Simulation summary

rhombohedral InGa5As4 in R3m | r²SCAN with spin–orbit coupling (remark: The undoped crystal's own electrons and holes change the coefficient by 10 μV/K or more up to 10²⁰ per cm³ at 300 K, up to 10²⁰ at 600 K and up to 10²⁰ at 900 K, and the second set's often at heavier doping and lower temperature too. Those values, of which some even have their sign reversed, hang on the overlap, and on giving electrons and holes the same relaxation time. r2SCAN can close a real gap. HSE06 gives these bands no gap) | undoped thermopower S at 300 K with relaxation time inversely proportional to the DOS: -15 uV/K | undoped thermopower S at 600 K with relaxation time inversely proportional to the DOS: -27 uV/K | undoped thermopower S at 900 K with relaxation time inversely proportional to the DOS: -35 uV/K